DFT results

Ag5Ge [R32]
functional: MACE-MPA-0 (machine-learned potential)
volume of the conventional unit cell (hexagonal axes): 324.4 Å³
number of atoms in the cell: 18